Computed values

1. Nb$_2$RhS$_6$, 2D form: DFT-r2SCAN electron work function 6.15 eV